First-principles data

When SnCs₄SbF₃ (P3m1) is calculated with HSE06 with spin-orbit coupling, the proportion of conduction band edge spin polarization along one axis, HSE06 hybrid functional is 50 %, the conduction-band-edge spin splitting calculated with HSE06 is 2 meV, the E_g (HSE06+SOC) is 1.41 eV, the VBM spin splitting (HSE06) is 0.000 meV, the HSE06 valence-band split-off gap Δ_so is 0.660 eV and the Rashba spin-orbit coupling parameter at the bottom of the conduction band in HSE06 is 0.25 eV Å.
When TlGe₃TeI₅ (P3m1) is calculated with HSE06 with spin-orbit coupling, the proportion of conduction band edge spin polarization along one axis, HSE06 hybrid functional is 50 %, the conduction-band-edge spin splitting calculated with HSE06 is 9 meV, the energy of the split-off conduction band above the conduction band edge with the HSE06 hybrid functional is 0.294 eV, the E_g (HSE06+SOC) is 0.93 eV, the proportion of spin along one axis at the top of the valence band (HSE06 functional) is 50 % and the VBM spin splitting (HSE06) is 12 meV.
When SnAgTeI (P3m1) is calculated with HSE06 with spin-orbit coupling, the proportion of conduction band edge spin polarization along one axis, HSE06 hybrid functional is 50 %, the conduction-band-edge spin splitting calculated with HSE06 is 84 meV, the E_g (HSE06+SOC) is 1.12 eV, the VBM spin splitting (HSE06) is 196 meV, the Rashba spin-orbit coupling parameter at the bottom of the conduction band in HSE06 is 1.30 eV Å and the HSE06-calculated overall uniaxial share of spin polarisation at the conduction band edge is 50 %.
When alpha-iodic acid is calculated with HSE06 with spin-orbit coupling, the proportion of conduction band edge spin polarization along one axis, HSE06 hybrid functional is 100 %, the conduction-band-edge spin splitting calculated with HSE06 is 375 meV, the E_g (HSE06+SOC) is 4.26 eV, the VBM spin splitting (HSE06) is 46 meV and the difference between the minimum direct gap and the fundamental gap (HSE06+SOC) is 0.15 eV.